First-principles data

According to r2SCAN+U, CoHfO₈Sr₄ (Cmmm) has a net magnetization of 0.00 μ_B/atom. At the r2SCAN with spin–orbit coupling level, p-type transport in Nb₉O₂₅P (I4̄) shows a S at carrier concentration 1e+18 cm⁻³ and T = 900 K of 767 μV/K, a S at carrier concentration 1e+19 cm⁻³ and T = 900 K of 569 μV/K, a S at carrier concentration 1e+20 cm⁻³ and T = 900 K of 371 μV/K and a S at carrier concentration 1e+21 cm⁻³ and T = 900 K of 179 μV/K.